[r²SCAN] tetragonal NbNiAuAl (P4mm, tetragonal): energy above the convex hull = 80 meV atom⁻¹, cohesive energy of the solid = 4.87 eV atom⁻¹, density of states at the Fermi level = 0.76 per eV per atom, γ_bare = 7.16 mJ/(mol K²), theoretical density = 10.57 g/cm^3, ΔEf with SOC = -0.364 eV atom⁻¹
[r²SCAN] LaPt3Au2 (P6/mmm): energy above the convex hull = 47 meV atom⁻¹, cohesive energy of the solid = 5.34 eV atom⁻¹, density of states at the Fermi level = 0.45 per eV per atom, γ_bare = 6.36 mJ/(mol K²), theoretical density = 15.83 g/cm^3, ΔEf with SOC = -0.694 eV atom⁻¹